{"formula": "hexagonal hafnium zinc nitride (Hf2ZnN)", "sg": "P6_3/mmc", "xc": "r2SCAN", "ratio of the two largest principal plasma energies (smaller/larger)": 1, "solar absorption efficiency of a flat surface [%]": 45, "T_vis (daylight, 10 nm thick film) [%]": 26, "Q_LSP (−ε′/ε″) at 633 nm": 0.00, "reflectance R at λ = 633 nm [%]": 53, "variation of reflectance R with polarisation at 633 nm [points]": 1}
{"formula": "rhombohedral NiCr2GeO6", "sg": "R3", "case": "T/K = 300", "xc": "r2SCAN+U", "100 × F_cubic/F_harmonic at classical thermal displacements": 13, "four-phonon percentage of the total scattering rate of heat-carrying phonons": 2, "percentage of κ_lat carried by phonon coherences": 1}
{"formula": "rhombohedral Zr-Ti-Ir compound Zr2Ti3Ir", "sg": "R-3m", "xc": "r2SCAN", "Zr 4d orbital occupancy per atom": 3.2, "mean energy of the filled zirconium 4d states measured from the Fermi level [eV]": -1.25, "Ti 3d orbital occupancy per atom": 2.9, "mean energy of the filled titanium 3d states measured from the Fermi level [eV]": -1.36, "Ir 5d orbital occupancy per atom": 7.9, "mean energy of the filled iridium 5d states measured from the Fermi level [eV]": -3.38}
{"formula": "tetragonal barium copper americium oxide (Ba2Cu3AmO6)", "sg": "P4/mmm", "xc": "r2SCAN+U", "largest sphere-integrated spin magnetic moment [Bohr magnetons]": 5.43}